Simulation summary

Formula & Symmetry & System & Theory & Remark & Result \\
\hline
Ag8GeS6 & Pna21 & F on S's site, site 4a at 0.24 0.73 0.11 & HSE06 & - & transition level above valence band (+1/0) 1.52 eV; transition level below conduction band (+1/0) 0.01 eV \\
HfGe & I4$_1$/amd, tetragonal & - & r²SCAN & - & density 11.49 g/cm³; energy above competing phases 29 meV/atom; cohesive energy 5.78 eV/atom; states at Fermi level 0.32 per eV per atom \\
LaFeIrSi$_2$ & I-4m2, tetragonal & - & r²SCAN & - & shear modulus 71.6 GPa; Young's modulus 179 GPa; Poisson ratio 0.25; density 8.53 g/cm³; hydrostatic bulk modulus 115 GPa; universal anisotropy index 0.50 \\
YV$_{0.75}$Mn$_{0.25}$O$_3$ & Pnma, orthorhombic & random substitutional alloy & r²SCAN+U & - & mixing energy 4.9 meV/atom; interaction parameter 0.131 eV per shared site; net spin moment 0.50 μB/atom; density 5.53 g/cm³; volume above Vegard's law 0.2 % \\
Ga$_2$NP & R3m, rhombohedral & - & PET-OMat-S (machine-learned potential) & - & formation energy -0.23 eV/atom \\
F$_2$I$_4$Rb$_2$Ti & No. 12 & - & r²SCAN+rVV10 & - & calculated band gap 0.99 eV \\
Tl12Ru12O41 & I-4m2 & - & r²SCAN & the magnetic order is undecided & largest atomic moment 1.11 μB; magnetisation 0.00 T; lead of parallel spins over the best other order -33 meV per magnetic atom \\
MgHf$_2$Zn$_2$ & P4/mbm, tetragonal & - & r²SCAN & - & states at the Fermi level per eV per atom of its element (Hf 5d) 1.27; states at the Fermi level per eV per atom of its element (Zn 3d) 0.028 \\
Ta$_4$AlC$_3$ MAX phase & - & Mg dopant on a Ta site (MgTa) (6-fold site), 4.17% Mg substitution & r²SCAN & - & density of states within about 0.4 eV of the Fermi level 0.242 states/eV per atom \\
Ga$_7$Al$_{24}$RuN$_{32}$ & Cm, monoclinic & - & r²SCAN & - & bulk modulus 206 GPa \\
C$_{13}$H$_{19}$N$_5$O$_3$ & P-1, triclinic & - & HSE06 & - & calculated least direct gap 4.75 eV; calculated band gap with spin-orbit coupling 4.71 eV \\
V$_3$GaN & Pm-3m, cubic & - & r²SCAN & - & states at the Fermi level per eV per atom of its element (V 3d) 1.04; states at the Fermi level per eV per atom of its element (Ga 4s) 0.010; states at the Fermi level per eV per atom of its element (Ga 4p) 0.17; states at the Fermi level per eV per atom of its element (N 2p) 0.084 \\